| Compound | Space group | System | Functional | Remark | Result |
|---|---|---|---|---|---|
| Cu(111) in contact with KBr(110) | - | - | r2SCAN+rVV10 with HSE06 band edges | - | electron barrier 2.35 eV |
| HfZr3TiN5 | I4mm | - | r2SCAN meta-GGA | - | density of states within about 0.4 eV of the Fermi level 0.359 states/eV per atom |
| Y2MgAl2 | Cmmm | - | r2SCAN meta-GGA | - | field gradient Vzz (Y) -3.97 ×10²¹ V/m²; field gradient's asymmetry (Y) 0.05; field gradient Vzz (Mg) 0.24 ×10²¹ V/m²; field gradient's asymmetry (Mg) 0.80; quadrupole coupling size (Mg) 1.16 MHz; highest NQR line (Mg) 0.318 MHz |
| Ta2O5 | Cm | - | r2SCAN meta-GGA | - | largest longitudinal e 1.56 C/m²; largest longitudinal d 5.7 pC/N; largest shear d 10.4 pC/N; size of hydrostatic d 2.2 pC/N; largest longitudinal g 19.9 mV m/N; largest thickness coupling k2 2.5 % |
| La2Cu(SeO3)4 | P21/c | - | r2SCAN meta-GGA | - | highest phonon frequency 845 cm-1; mean phonon frequency 344 cm-1; Debye temperature of the mean phonon frequency 661 K; widest phonon gap 93 cm-1; zero point energy 64.0 meV/atom; isochoric specific heat at 298 K 0.429 J/(g K) |
| V3B2 on GaN(10-10) | - | - | r2SCAN with HSE06 band edges | this method failed its lab check | electron barrier 0.89 eV; hole barrier 2.27 eV |
| SrMgNi8Sn4 | I422 | - | r2SCAN meta-GGA | - | mean Bader charge (Sr) 1.34 e; mean Bader charge (Mg) 1.56 e; mean Bader charge (Ni) -0.45 e; mean Bader charge (Sn) 0.17 e |
| Ca2LaPaS6 | R3 | - | HSE06 hybrid DFT | - | computed least direct gap 3.39 eV; computed band gap with spin-orbit coupling 3.16 eV; computed least direct gap with spin-orbit coupling 3.19 eV |
| SrCdMn2F8 | Cmmm | - | r2SCAN+U | - | distance to the next valence band of its spin 0.10 eV |
| NiMnO2(OH) | Cmc21 | - | r2SCAN+U | - | shear modulus 69.9 GPa; Young's modulus 181 GPa; Poisson ratio 0.29; density 4.88 g/cm³; hydrostatic bulk modulus 143 GPa; universal anisotropy index 0.44 |
| Zn3In2Se6 | R3 | - | r2SCAN+rVV10 and r2SCAN | signs depend on the cell's orientation | piezoelectric stress coefficient (e11) 0.11 C/m²; piezoelectric stress coefficient (e14) 0.02 C/m²; piezoelectric stress coefficient (e15) -0.13 C/m²; piezoelectric stress coefficient (e22) 0.00 C/m²; piezoelectric stress coefficient (e31) -0.12 C/m²; piezoelectric stress coefficient (e33) 0.19 C/m² |
| TlPuO2(CO3) | P63/mmc | - | HSE06 hybrid DFT | - | computed least direct gap 4.51 eV |
| Ba5Ga4Se10 | Fmm2 | - | HSE06 hybrid DFT | - | computed band gap 2.84 eV |
| ZrMn2Zn3 | P4/mmm | -1% biaxial strain in the (001) plane | r2SCAN meta-GGA | - | density of states within about 0.4 eV of the Fermi level 0.495 states/eV per atom; largest spin moment on one atom 3.889 μB; energy relative to the unstrained cell 0.871 meV/atom; mean in-plane stress, positive in tension -0.949 GPa |
| HgCd3S3Te | P3m1 | - | HSE06 hybrid DFT | - | computed band gap 0.27 eV |
| β′-TaRu(110)/monoclinic HgCdO2(100) | - | - | r2SCAN+rVV10 | - | shortest distance across 2.02 Å; interface dipole -0.05 eV |
| alpha-AgSbS2 | C2/c | Eu on Ag's site, site 4e at 0 0.49 0.25 | r2SCAN with HSE06 band edges | further charges may be stable | emission width at 300 K (hole capture at charge 0) 0.37 eV |
| Sm5Ru19P12 | P-62m | - | r2SCAN meta-GGA | - | bulk modulus 219 GPa |
| Co3PtAl4 | R3 | - | PET-OMat-S (machine-learned potential) | - | transverse speed of sound in a polycrystal 3.032 km/s; elastic Debye temperature 430.8 K |
| BaNiAl4 | Cmcm | - | r2SCAN meta-GGA | - | plasma frequency 4.30 eV; rms Fermi velocity 6.32 ×10⁵ m/s; resistivity times mean free path 18.0 ×10⁻¹⁶ Ω m²; lowest plasma frequency 2.86 eV; highest plasma frequency 5.62 eV; resistivity times mean free path along best axis 10.8 ×10⁻¹⁶ Ω m² |
| Be2Ge2AsP3 | C2 | P_As center, in the growth that favours it most | r2SCAN with HSE06 band edges | - | formation energy with Fermi level in mid gap -0.04 eV |
| Pt5ZnTe | P4/mmm | - | r2SCAN meta-GGA | - | mean Bader charge (Pt) -0.29 e; mean Bader charge (Zn) 0.83 e; mean Bader charge (Te) 0.62 e |
| Hf4PbGe | I422 | - | MACE-MPA-0 (machine-learned potential) | - | elastic constant C44 65.08 GPa; Poisson's ratio (Hill average) 0.292; longitudinal speed of sound in a polycrystal 3.886 km/s; transverse speed of sound in a polycrystal 2.108 km/s; elastic Debye temperature 253.0 K |
| Tl3RhF7 | P1 | - | r2SCAN+rVV10 | - | largest spin moment within a sphere 0.50 μB |
| ordered Cd0.75Zn0.25Te | P-43m | Li_Cd center, in the growth that favours it most | r2SCAN+rVV10 with HSE06 band edges | - | formation energy with Fermi level in mid gap 0.11 eV |
| Zr6Pb2O | P4/mnc | neutral O interstitial, 36-atom cell | r2SCAN meta-GGA | - | density of states within about 0.4 eV of the Fermi level 0.657 states/eV per atom |
| BaGa2As2 | P21/c | Va_Ba center, in the growth that favours it most | r2SCAN+rVV10 with HSE06 band edges | further charges may be stable | formation energy with Fermi level at valence band top (charge -2) 2.87 eV |
| RbLiHg2Cl6 | R-3 | - | r2SCAN+rVV10 | - | electrons per atom (filled shells, Rb 4p) 6.0; band centre from the valence band top (filled shells, Rb 4p) -8.87 eV; electrons per atom (filled shells, Hg 5d) 10; band centre from the valence band top (filled shells, Hg 5d) -5.03 eV; electrons per atom (filled shells, Cl 3p) 5.6; band centre from the valence band top (filled shells, Cl 3p) -1.51 eV |
| AuSn2Sb | R3m | - | PBEsol+D3(BJ) | - | density of states within about 0.2 eV of the Fermi level 0.507 states/eV per atom; mean Fermi velocity 8.480 10⁵ m/s |
| KCuPuSe3 | Cmcm | - | r2SCAN+rVV10 | - | largest spin moment within a sphere 4.28 μB |
| Cu2ZnSnTe3Se | Cm | - | r2SCAN+rVV10 | - | bulk over shear modulus 2.33; longitudinal sound speed 3.87 km/s; transverse sound speed 2.02 km/s; mean sound speed 2.26 km/s; Debye temperature 225 K; minimum lattice thermal conductivity 0.49 W/(m K) |
| C18H20CuN6O10 | P-1 | - | r2SCAN+rVV10 | - | electron density of states mass 12 m_e; effective density of conduction states at 300 K 1.1e+21 per cm³; distance to the next conduction band of its spin 0.17 eV; distance to the conduction bottom of the other spin 0.16 eV; hole mass 22 m_e; hole density of states mass 6.2 m_e |